crystal & space group & method & E$_{form}$ [eV/atom] \\
\hline
SrIn$_2$As$_2$ & P6$_3$/mmc & r2SCANh & -0.83 \\
LaAg4Ga2 & Cmmm & r2SCAN & -0.32 \\